First-principles data

## HfNb14O33 [P-4m2]
r2SCAN results
total magnetic moment: 0.00 μB per formula unit

## Be2HfF8 [I41/acd]
r2SCAN results
total magnetic moment: 0.00 μB per formula unit

## Mn7As10O18Cl8 [P-1]
r2SCAN+U+rVV10 results
remark: the magnetic order is undecided
total magnetic moment: 5.00 μB per formula unit

## Ba2VSe3S [P21]
r2SCAN results
remark: another spin order may be lower
total magnetic moment: 1.00 μB per formula unit

## La2SbO [P4/nmm]
r2SCAN+rVV10 results
total magnetic moment: 0.00 μB per formula unit

## tetragonal Sr3Ru2O7
PBEsol results
total magnetic moment: 3.36 μB per formula unit

## AcSnN [C2/m]
PBEsol results
total magnetic moment: 0.00 μB per formula unit

## Ba3O2Te [Pmmn]
r2SCAN+rVV10 results
total magnetic moment: 0.00 μB per formula unit